Crystal; Space group; Method; ε′(633 nm); Im(ε) at 633 nm
Y5Rh4Pd; P4/mmm; r²SCAN; -5.3; 9.5
CoPt4Cu2; Cmmm; r²SCAN; -13; 25